Computed values

According to r²SCAN+D3(BJ), Zr3Pt4P4 (space group I-42m) (remark: doubtful) has an average ε_∞ of 16.29 and a directionally averaged long-wavelength refractive index of 4.036.

According to r²SCAN and r²SCAN+rVV10, C6H6CaCl2N2O (space group Pc) (remark: signs depend on the cell's orientation) has a bare electronic contribution to r33 of -0.67 pm/V, a bare electronic contribution to r62 of -0.21 pm/V, a bare electronic contribution to r31 of 0.21 pm/V, a bare electronic contribution to r53 of 0.17 pm/V, a bare electronic contribution to r42 of 0.13 pm/V and a bare electronic contribution to r51 of 0.07 pm/V.